{"formula": "tetragonal Ba3TiS5", "sg": "I4/mcm", "xc": "r2SCAN+rVV10 and r2SCAN", "dimensionless Fröhlich coupling strength for electrons": 4.11, "conduction-band polaron binding energy [meV]": 107, "e⁻ polaron eff. mass [m₀]": 5.2, "hole Fröhlich coupling constant": 2.50, "hole polaron stabilization energy [meV]": 64, "polaron effective mass mp* (holes) [m₀]": 1.3}